Calculated properties

When negative charge carriers (e⁻) in Mg2 O7 Ta2 (space group No. 2) is calculated with r2SCAN + SOC, the (S²σ/τ)_max at T = 300 K is 13 ×10¹⁰ W/(m K² s), the (S²σ/τ)_max at T = 600 K is 24 ×10¹⁰ W/(m K² s) and the (S²σ/τ)_max at T = 900 K is 24 ×10¹⁰ W/(m K² s).
We ran r2SCAN + SOC on hole-type charge carriers in Cd1 Te4 Zn3 (space group No. 215) and found that its (S²σ/τ)_max at T = 300 K is 5.8 ×10¹⁰ W/(m K² s), its (S²σ/τ)_max at T = 600 K is 17 ×10¹⁰ W/(m K² s) and its (S²σ/τ)_max at T = 900 K is 33 ×10¹⁰ W/(m K² s).
When electrons in ScZrTaO6 (space group P42nm) is calculated with r2SCAN + SOC, the (S²σ/τ)_max at T = 300 K is 21 ×10¹⁰ W/(m K² s), the (S²σ/τ)_max at T = 600 K is 39 ×10¹⁰ W/(m K² s) and the (S²σ/τ)_max at T = 900 K is 47 ×10¹⁰ W/(m K² s).
When electrons in K2CdP2O7 (space group C2/c) is calculated with r2SCAN + SOC, the (S²σ/τ)_max at T = 300 K is 3.0 ×10¹⁰ W/(m K² s), the (S²σ/τ)_max at T = 600 K is 8.3 ×10¹⁰ W/(m K² s) and the (S²σ/τ)_max at T = 900 K is 14 ×10¹⁰ W/(m K² s).